DFT results

Calculations on Zr migration by the interstitial mechanism in Si in Fd-3m (diamond-cubic, charge 0, unpaired electrons: 2) with hybrid DFT (HSE06) (remark: At the lowest form or the saddle a carrier is only weakly bound, and spreads over much of the supercell) yield a migration barrier (in all three dimensions) of 2.42 eV.